First-principles data

r2SCAN meta-GGA gives Mg8RuIn2 (space group Immm) a magnitude of C$_{Q}$(In) of 120 MHz and a highest ν$_{NQR}$(In) of 19.6 MHz.
r2SCAN+rVV10 predicts that KYPuCl$_{6}$ (space group P$\bar{3}$1c, no. 163) has a VB1–VB2 splitting in the spin channel of the VBM of 0.00 eV.
SevenNet-0 (machine-learned potential) predicts that In$_{3}$Al$_{2}$P$_{3}$Sb$_{2}$ (space group R3m, no. 160) (+2.25% shear strain between [11-20] and [0001]) has a wavenumber of the lowest-lying optical phonon at the Brillouin zone centre (negative if imaginary) of 24.32 cm-1.
r2SCAN meta-GGA predicts that La$_{3}$Pd$_{4}$Sn$_{7}$ (space group C2/m, no. 12) has a DOS at the Fermi level of 0.49 per eV per atom.
r2SCAN+U gives TlBi$_{2}$CrO$_{6}$ (space group R3, no. 146) a DOS effective mass m$_{d}$* of the conduction band of 0.96 m₀, a conduction-band effective DOS at 300 K of 2.4e+19 per cm³, a separation between the lowest conduction band and the next one of the same spin of 1.74 eV, an energy offset to the CBM of the other spin channel of 0.29 eV, an effective hole mass of 3.0 m₀ and a valence-band density-of-states effective mass of 4.6 m₀.
SevenNet-0 (machine-learned potential) gives Pd$_{6}$Au$_{2}$Mg$_{3}$Cd (space group I4mm, no. 107) (on the lattice of Pd6Au2Zn3Cd) (remark: doubtful: it relaxed to a cell whose proportions differ from the given one's by over 8%) a wavenumber of the lowest-lying optical phonon at the Brillouin zone centre (negative if imaginary) of 47.91 cm-1.
DFT (PBEsol) gives Li2InGaSe2Te2 (space group Aem2) (remark: doubtful) a hole conductivity effective mass (directional harmonic mean) of 0.839 m₀.
r2SCAN meta-GGA gives Ca$_{2}$BN$_{2}$H (space group Pnma, no. 62) (at 600 K) a third-order force as a percentage of the second-order force for classical thermal displacements of 24, a 100 × τ$_{4ph}$⁻¹/τ$_{total}$⁻¹ for heat-carrying modes of 25 and a percentage contribution of tunneling to thermal conductivity of 21.
r2SCAN meta-GGA gives Mg$_{6}$In$_{2}$N (space group Fm$\bar{3}$m, no. 225) a temperature coefficient of resistance (TCR) at 300 K of 0.37 % per K, a 77 K resistivity of 2.3 uOhm cm, a lowest 8 nm nanowire resistivity among the three axes at 300 K of 27 uOhm cm, a current-weighted electron mean free path at 300 K of 9.7 nm, a Drude scattering time τ at 300 K of 11 fs and an electronic thermal conductivity κ$_{e}$ at 300 K estimated using the Wiedemann-Franz law of 49 W m-1 K-1.
r2SCAN meta-GGA predicts that ScCrAs$_{2}$ (space group R$\bar{3}$m, no. 166) has a bare plasma frequency ω$_{pl}$ of 2.80 eV, an rms band velocity at the Fermi level of 7.17 ×10⁵ m/s, an electrical resistivity times electron MFP of 46.7 ×10⁻¹⁶ Ω m², a minimum plasma energy ħω_p of 2.77 eV, a largest intraband plasma frequency of 2.84 eV and a best-axis ρλ of 44.9 ×10⁻¹⁶ Ω m².
r2SCAN with HSE06 band edges gives the Ru$_{2}$Si/silicon (001) interface, with W segregation (remark: this method failed its lab check) an electron barrier height of 0.72 eV and a hole barrier height of 0.40 eV.
HSE06+SOC gives free carriers (electrons) in Hg$_{2}$As$_{3}$Br (space group C2/c, no. 15) an absolute Seebeck coefficient S(T = 600 K) at doping level N = 1e+18 cm⁻³ of -543 uV/K, an absolute Seebeck coefficient S(T = 600 K) at doping level N = 1e+19 cm⁻³ of -348 uV/K, an absolute Seebeck coefficient S(T = 600 K) at doping level N = 1e+20 cm⁻³ of -172 uV/K and an absolute Seebeck coefficient S(T = 600 K) at doping level N = 1e+21 cm⁻³ of -51 uV/K.
DD-RSH-CAM gives a V$_{\mathrm{O}}$ center in La$_{3}$NbO$_{4}$Se$_{2}$F$_{2}$ (space group Pnma, no. 62) (site 4c at 0.28 0.25 0.4) (remark: further charges may be stable; By its imaginary polar vibration the perfect crystal would distort at 0 K, and these numbers are for the undistorted form) a (2+/+) thermodynamic transition level above the valence band edge of 1.87 eV, a (2+/+) thermodynamic transition level below the conduction band edge of 1.39 eV, a (+/0) thermodynamic transition level above the valence band edge of 2.27 eV and a (+/0) thermodynamic transition level below the conduction band edge of 0.99 eV.
r2SCAN shifted to the HSE06 gap gives Ag$_{2}$(NO$_{3}$)Br (space group Pnma, no. 62) a lowest photon energy with direct absorption coefficient α$_{dir}$ ≥ 1 μm⁻¹ of 3.58 eV, a calculated E$_{onset}$ − E$_{g}$ of 0.46 eV, a lowest photon energy with direct absorption coefficient α$_{dir}$ ≥ 10 μm⁻¹ of 3.87 eV, an α$_{dir}$(589 nm) of 0.00 per μm and a theoretical maximum power conversion efficiency of a 0.5 μm thick solar cell from direct absorption of 0.9 %.
r2SCAN meta-GGA predicts that the (001) surface of YHfRu2 (space group P4/mmm) (ending in Ru over Hf) has a work function of 4.03 eV.
r2SCAN+rVV10 gives Pd(001) on YOF(0001) (rhombohedral oxyfluoride structure) (remark: this method failed a lab check: a work of adhesion's change between two substrates) a W$_{sep}$ of 0.61 J/m^2, an adhesion work (no more than twice the surface energy of the metal) of 0.61 J/m^2 and a wetting angle of 135 degrees.
r2SCAN meta-GGA predicts that DyZnPO (space group R$\bar{3}$m, no. 166) (at 300 K) has a single-grain lattice thermal conductivity κ$_{l}$ (a axis, 100 nm grain) of 5.6 W m-1 K-1, a b-axis κ$_{ph}$ within one 100 nm crystallite of 5.6 W m-1 K-1 and a κ$_{L}$ along c in a single 100 nm grain of 2.5 W m-1 K-1.
HSE06 hybrid DFT gives the (100) facet of cubic Zn$_{2}$Ti$_{3}$O$_{8}$ (top layer Zn, then TiO$_{4}$, from the bulk band edges) a surface ionisation energy of 8.01 eV.
r2SCAN meta-GGA predicts that Gd5Pt3 (space group P63/mcm) has a shortest Gd–Pt bond length of 2.91 Å.
MACE-MPA-0 (machine-learned potential) predicts that Y$_{4}$SnTe$_{4}$ (space group C2/m, no. 12) (+1.5% biaxial strain in the (100) plane) has a volume of 33.9 Å³ per atom.
r2SCAN with HSE06 band edges predicts that a H$_{\mathrm{i}}$ center in K$_{2}$LiGaF$_{6}$ (space group Fm$\bar{3}$m, no. 225) (in the growth that favours it most) has a defect formation energy of the +1 charge state for E$_{F}$ at the valence band edge of -3.04 eV and a defect formation energy of the -1 charge state for E$_{F}$ at the valence band edge of 9.82 eV.
r2SCAN with HSE06 band edges gives a Eu$_{\mathrm{Zn}}$ center in ZnGeAsP (space group Cc, no. 9) (remark: further charges may be stable) a zero-phonon line energy E$_{ZPL}$ for capture of an electron by the defect with charge +1 of 1.26 eV, a relaxation energy for electron capture in charge state +1 of 0.12 eV, an average phonon energy for electron capture in charge state +1 of 18 meV, a Huang–Rhys factor S (lower bound, electron capture, q = +1) of 6.5, a classical barrier for electron capture by multiphonon emission at a center of charge +1 of 2.77 eV and a PL band maximum ħω_max for radiative capture of a CBM electron in charge state +1 of 1.14 eV.
r2SCAN meta-GGA gives YAg$_{6}$Zn$_{6}$ (space group Immm, no. 71) (remark: metallic, and in good metals electrons carry most of the heat) a B/G of 3.32, a v$_{l}$ of 4.01 km s⁻¹, a shear sound velocity of 1.86 km s⁻¹, a v$_{m}$ of 2.09 km s⁻¹, a Debye temperature θ$_{D}$ of 244 K and a minimal lattice thermal conductivity (k$_{min}$) of 0.66 W m-1 K-1.
r2SCAN meta-GGA predicts that copper diselenite (space group P2$_{1}$/c, no. 14) has a formation energy of -0.77 eV atom⁻¹.